First-principles data

- CdSiF6 (R-3, No. 148): PBEsol volume of the unit cell (hexagonal axes, Z = 3) 304.7 Å³
- HfCoGe2 (P4/nmm, No. 129): r²SCAN cell volume V (8 atoms) 124.9 Å³
- LaYTi2Se6 (Fm-3m, No. 225): PBEsol cell volume (40 atoms) 924.3 Å³
- LiTiO(PO4) (lithium titanyl phosphate) (Pnma, No. 62): r²SCAN+rVV10 unit cell volume 337.3 Å³, number of formula units Z 4
- RbMg3CdP3 (Pmm2, No. 25): HSE06 unit-cell volume (8 atoms) 197.3 Å³
- Mg7Sn (P-6m2, No. 187): PET-OMAD-S (machine-learned potential) unit-cell volume (8 atoms) 178.7 Å³
- PaNi2OsBe2 (Cmmm, No. 65): r²SCAN unit cell volume (Z = 2) 152.9 Å³
- In4Ga3As6Sb (R3m, No. 160): SevenNet-l3i5 (machine-learned potential) unit cell volume (hexagonal axes) 1175 Å³, number of atoms in the cell 42
- PtSeTe (C2/m, No. 12): LDA unit cell volume 264.4 Å³, number of formula units Z 4, volume per atom 22.04 Å³
- Ti3WN4 (Pm-3m, No. 221): r²SCAN unit cell volume 76.96 Å³, number of formula units Z 1, volume per atom 9.620 Å³
- Ru2PtNiSi4 (Amm2, No. 38): PBEsol unit-cell volume 206.6 Å³, number of formula units Z 2, volume per atom 12.91 Å³
- Au8Ag (I4/mmm, No. 139): SevenNet-l3i5 (machine-learned potential) volume of the conventional unit cell 326.0 Å³, number of atoms in the cell 18, volume per atom 18.11 Å³
- half-Heusler lithium zinc nitride: MACE-MPA-0 (machine-learned potential) cell volume (12 atoms) 118.1 Å³
- V4Mn2Ir5Ru (I4/mmm): HISS (remark: doubtful) unit cell volume 340.9 Å³, number of formula units Z 2
- CsRbBr2Cl4 (R-3m, No. 166): PBEsol unit-cell volume (hexagonal axes, 24 atoms) 742.3 Å³
- NbAu (Cmme): HSE06 unit cell volume (Z = 4) 140.0 Å³
- YNi2Zn (R-3m, No. 166): r²SCAN-L volume of the unit cell (hexagonal axes) 198.2 Å³, number of atoms in the cell 12
- Li3SbS4 (I-42m): HSE06 unit cell volume 348.6 Å³, number of atoms in the cell 16
- NiAuAg3In (P-6m2, No. 187): PET-OMat-S (machine-learned potential) unit cell volume 104.7 Å³, number of formula units Z 1
- InMo3Se3 (P63/m, No. 176): r²SCAN+rVV10 cell volume (14 atoms) 307.0 Å³
- BiV2O6 (P21/m, No. 11): r²SCAN volume of the unit cell 216.9 Å³, number of formula units Z 2
- VMn2Co3Ge3 (Amm2, No. 38): r²SCAN cell volume (18 atoms) 235.8 Å³
- IrAsTe2Cl (P21, No. 4): r²SCAN+D4 unit-cell volume 486.8 Å³, number of atoms in the cell 20
- TiIrAl5 (P4/mmm, No. 123): LDA unit-cell volume (Z = 1) 110.2 Å³